DFT results

With r²SCAN+rVV10, we obtain for Cs2CdSnTe4 in I-42m, tetragonal (temperature: 300) a LTC in the direction of easiest heat flow at room temperature from the phonon Boltzmann equation at the r2SCAN level of 1.37 W m⁻¹ K⁻¹, a κ_L (avg., isotopically pure, 300 K, r2SCAN-BTE) of 0.94 W m⁻¹ K⁻¹, a four-phonon contribution to the total scattering rate of heat-carrying phonons at room temperature (BTE, r2SCAN) of 9.4 %, a thermal-conductivity-weighted median phonon mean free path at room temperature from r2SCAN BTE calculations of 15.3 nm, a κ_L along a at room temperature (BTE, r2SCAN) of 0.72 W m⁻¹ K⁻¹ and a lattice contribution to the thermal conductivity along b at room temperature (Boltzmann transport, r2SCAN meta-GGA) of 0.72 W m⁻¹ K⁻¹.
With r2SCAN meta-GGA, we obtain for BeB2O4 in R-3, rhombohedral (temperature: 300, grain: 1000) a LTC in the direction of easiest heat flow at room temperature from the phonon Boltzmann equation at the r2SCAN level of 129.29 W m⁻¹ K⁻¹, a κ_L (avg., isotopically pure, 300 K, r2SCAN-BTE) of 98.86 W m⁻¹ K⁻¹, a four-phonon contribution to the total scattering rate of heat-carrying phonons at room temperature (BTE, r2SCAN) of 1.9 %, a thermal-conductivity-weighted median phonon mean free path at room temperature from r2SCAN BTE calculations of 309.8 nm, a κ_L along a at room temperature (BTE, r2SCAN) of 80.95 W m⁻¹ K⁻¹ and a lattice contribution to the thermal conductivity along b at room temperature (Boltzmann transport, r2SCAN meta-GGA) of 80.95 W m⁻¹ K⁻¹.
Calculations on MgHgSe2 in I-42d, tetragonal (temperature: 300) with r2SCAN meta-GGA yield a LTC in the direction of easiest heat flow at room temperature from the phonon Boltzmann equation at the r2SCAN level of 0.83 W m⁻¹ K⁻¹, a κ_L (avg., isotopically pure, 300 K, r2SCAN-BTE) of 0.76 W m⁻¹ K⁻¹, a four-phonon contribution to the total scattering rate of heat-carrying phonons at room temperature (BTE, r2SCAN) of 36.4 %, a thermal-conductivity-weighted median phonon mean free path at room temperature from r2SCAN BTE calculations of 21.5 nm, a κ_L along a at room temperature (BTE, r2SCAN) of 0.71 W m⁻¹ K⁻¹ and a lattice contribution to the thermal conductivity along b at room temperature (Boltzmann transport, r2SCAN meta-GGA) of 0.71 W m⁻¹ K⁻¹.
Calculations on CaAl2Sb2O7 in R-3, rhombohedral (temperature: 300) with r2SCAN meta-GGA yield a LTC in the direction of easiest heat flow at room temperature from the phonon Boltzmann equation at the r2SCAN level of 7.02 W m⁻¹ K⁻¹, a κ_L (avg., isotopically pure, 300 K, r2SCAN-BTE) of 6.11 W m⁻¹ K⁻¹, a four-phonon contribution to the total scattering rate of heat-carrying phonons at room temperature (BTE, r2SCAN) of 6.7 %, a thermal-conductivity-weighted median phonon mean free path at room temperature from r2SCAN BTE calculations of 68.5 nm, a κ_L along a at room temperature (BTE, r2SCAN) of 7.02 W m⁻¹ K⁻¹ and a lattice contribution to the thermal conductivity along b at room temperature (Boltzmann transport, r2SCAN meta-GGA) of 7.02 W m⁻¹ K⁻¹.
With r2SCAN meta-GGA, we obtain for CuBe2BS4 in I-4, tetragonal (temperature: 300) a LTC in the direction of easiest heat flow at room temperature from the phonon Boltzmann equation at the r2SCAN level of 22.84 W m⁻¹ K⁻¹, a κ_L (avg., isotopically pure, 300 K, r2SCAN-BTE) of 22.40 W m⁻¹ K⁻¹, a four-phonon contribution to the total scattering rate of heat-carrying phonons at room temperature (BTE, r2SCAN) of 5.8 %, a thermal-conductivity-weighted median phonon mean free path at room temperature from r2SCAN BTE calculations of 295.8 nm, a κ_L along a at room temperature (BTE, r2SCAN) of 22.84 W m⁻¹ K⁻¹ and a lattice contribution to the thermal conductivity along b at room temperature (Boltzmann transport, r2SCAN meta-GGA) of 22.84 W m⁻¹ K⁻¹.
Calculations on Rb2HgGe in Cmcm, orthorhombic (temperature: 300) with r2SCAN meta-GGA yield a LTC in the direction of easiest heat flow at room temperature from the phonon Boltzmann equation at the r2SCAN level of 0.68 W m⁻¹ K⁻¹, a κ_L (avg., isotopically pure, 300 K, r2SCAN-BTE) of 0.59 W m⁻¹ K⁻¹, a four-phonon contribution to the total scattering rate of heat-carrying phonons at room temperature (BTE, r2SCAN) of 20.0 %, a thermal-conductivity-weighted median phonon mean free path at room temperature from r2SCAN BTE calculations of 5.4 nm, a κ_L along a at room temperature (BTE, r2SCAN) of 0.68 W m⁻¹ K⁻¹ and a lattice contribution to the thermal conductivity along b at room temperature (Boltzmann transport, r2SCAN meta-GGA) of 0.48 W m⁻¹ K⁻¹.
Calculations on BeBON in R3m, rhombohedral (temperature: 300) with r2SCAN meta-GGA yield a LTC in the direction of easiest heat flow at room temperature from the phonon Boltzmann equation at the r2SCAN level of 469.56 W m⁻¹ K⁻¹, a κ_L (avg., isotopically pure, 300 K, r2SCAN-BTE) of 463.39 W m⁻¹ K⁻¹, a four-phonon contribution to the total scattering rate of heat-carrying phonons at room temperature (BTE, r2SCAN) of 3.6 %, a thermal-conductivity-weighted median phonon mean free path at room temperature from r2SCAN BTE calculations of 145.1 nm, a κ_L along a at room temperature (BTE, r2SCAN) of 469.56 W m⁻¹ K⁻¹ and a lattice contribution to the thermal conductivity along b at room temperature (Boltzmann transport, r2SCAN meta-GGA) of 469.56 W m⁻¹ K⁻¹.